First-principles data

DFT (PBEsol) predicts that AuAlS2 (space group R-3m) (remark: without LO-TO splitting) has a highest Γ-point phonon frequency of 473 1/cm.